Simulation summary

K2O (P2_1/c, monoclinic) by r2SCAN => density 2.35 g/cm³, cohesive energy 2.64 eV/atom [measured: K2O (Fm-3m): cohesive energy = 188.8 kcal/mol; K2O (cubic, Fm-3m): density = 2.32 g/cm³ (298 K)]
Mn4RbAsSe3 (Amm2, orthorhombic) by r2SCAN => density 3.97 g/cm³, energy above competing phases 9 meV/atom, cohesive energy 3.60 eV/atom
Mg9Gd (R-3m, rhombohedral) by PBE => density 2.59 g/cm³, energy above competing phases 31 meV/atom, cohesive energy 1.72 eV/atom, states at Fermi level 0.65 per eV per atom
U2RhSi3 (P6/mmm) by r2SCAN => density 9.59 g/cm³, cohesive energy 5.73 eV/atom
Ti2N2IBr (Pmm2, orthorhombic) by rev-vdW-DF2 => density 4.67 g/cm³, energy above competing phases 16 meV/atom
RbHClF (Cm, monoclinic) by r2SCAN => density 2.33 g/cm³, energy above competing phases 8 meV/atom
Tl2AcSr (Fm-3m, cubic) by r2SCAN => density 8.73 g/cm³, energy above competing phases 8 meV/atom, cohesive energy 2.88 eV/atom, states at Fermi level 0.72 per eV per atom
cubic Laves phase PuNi2 (Fd-3m) by PBE => density 13.24 g/cm³, energy above competing phases -72 meV/atom, cohesive energy 4.57 eV/atom, states at Fermi level 2.48 per eV per atom [measured: density = 13.1 g/cm³ (Cu2Mg type, X-ray)]
CaBe2Ge2-type Co2ThP2 by r2SCAN => density 9.32 g/cm³, energy above competing phases -62 meV/atom, cohesive energy 5.47 eV/atom, states at Fermi level 0.29 per eV per atom
CdZnSe2 (I-42d) by r2SCAN+rVV10 => density 5.53 g/cm³, energy above competing phases 4 meV/atom, cohesive energy 2.88 eV/atom
TlB2N2 (Pmc2_1, orthorhombic) by r2SCAN+rVV10 => density 5.66 g/cm³, energy above competing phases 115 meV/atom, cohesive energy 5.92 eV/atom, states at Fermi level 0.17 per eV per atom
Mg3SiO5 (R-3, rhombohedral) by r2SCAN => density 2.74 g/cm³, cohesive energy 5.56 eV/atom
ilmenite-type TiNiO3 by r2SCAN+U => density 5.07 g/cm³, energy above competing phases -7 meV/atom [measured: density = 5 g/cm³ (hexagonal, 298 K)]
AlFeK2O4 (Pc, monoclinic) by r2SCAN+U => density 3.04 g/cm³
MnCsF4 (P4/mbm, tetragonal) by r2SCAN+U => density 4.29 g/cm³
NiScAs (Pnma, orthorhombic) by PBE => density 6.41 g/cm³, energy above competing phases -83 meV/atom, cohesive energy 4.97 eV/atom, states at Fermi level 0.06 per eV per atom
Re2WB3 (P-62m, hexagonal) by r2SCAN => density 15.03 g/cm³, cohesive energy 7.12 eV/atom, states at Fermi level 0.395 per eV per atom
Cu7SnBi (P4/nmm) by r2SCAN => density 9.20 g/cm³, cohesive energy 3.56 eV/atom, states at Fermi level 0.364 per eV per atom
IrFeLaO6 (P312, trigonal) by r2SCAN+U => density 6.66 g/cm³, energy above competing phases 6 meV/atom
Rh2LaCaSi2 (P4/nmm, tetragonal) by r2SCAN+rVV10 => density 6.07 g/cm³, cohesive energy 5.57 eV/atom, states at Fermi level 0.362 per eV per atom
B2O3 (Fmm2, orthorhombic) by HSE06 => density 1.92 g/cm³ [measured: B2O3 (amorphous, vitreous): density = 1.844 g/cm³ (298 K)]
EuLi2KTe4 (I4mm, tetragonal) by r2SCAN+rVV10 => density 5.15 g/cm³, energy above competing phases 2 meV/atom, cohesive energy 3.28 eV/atom, states at Fermi level 0.54 per eV per atom
USb2O6 (C2/m) by r2SCAN => density 6.96 g/cm³, energy above competing phases 10 meV/atom, cohesive energy 5.32 eV/atom
VLiBr4 (P2_1/c, monoclinic) by r2SCAN+U+rVV10 => density 4.29 g/cm³, energy above competing phases 53 meV/atom